crystal & space group & functional & remark & magnetic moment per formula unit [μB] \\
\hline
Cs2ZnSnS4 & Fddd & r²SCAN+rVV10 & - & 0.00 \\
PbMg(CO3)2 & R-3 & DFT (r2SCAN) & - & 0.00 \\
NaCu2ZrCl8 & P-1 & r²SCAN+U+rVV10 & - & 1.00 \\
Tl3CrCl5 & C2/c & r²SCAN+U+rVV10 & - & 0.00 \\
Ba2CuTeO6 & I4/mmm & hybrid DFT (HSE06) & other calculations of this phase find no net moment & 1.0 \\
MgZnTc2O6 & R3 & DFT (r2SCAN) & - & 0.00 \\
LiCuAl2Se4 & I-4 & DFT (r2SCAN) & - & 0.00 \\
La3Bi5O12 & I-43m & r²SCAN+U & - & 0.00 \\